Computed values

Formula & Space group & Case & Functional & Remark & Result \\
\hline
ErSi on 6H-SiC(0001) & - & - & DFT (r2SCAN) & - & interface energy 2.02 J/m² \\
indium arsenide/AlxGa1−xSb (x = 0.0625) heterojunction, (001) orientation, at the in-plane lattice constant of GaSb & - & - & HSE06+SOC & - & CBO (second layer − the first layer) 0.914 eV; VBO (first layer − the second layer) -0.537 eV; computed bandgap of the first layer 0.263 eV; computed bandgap of the second layer 0.640 eV \\
GeSiSbTe glass (atomic ratio Ge:Si:Sb:Te = 28:6:7:59) & - & - & r2SCAN+rVV10 & a learned potential made the glass; this method failed its lab check; its conductivities tend to be low & Allen-Feldman thermal conductivity at 300 K 0.142 W m⁻¹ K⁻¹; 300 K thermal diffusivity 0.117 mm²/s \\
Ba4La3F17 (barium lanthanum fluoride) & P1, #1 & F_i, growth conditions most conducive to defect formation & r2SCAN with HSE06 band edges & - & formation energy with the Fermi level at midgap -2.21 eV \\